DFT results

Calculations on La2WO6 [P212121] with r2SCAN+U yield a magnetization M of 0.00 μB per atom.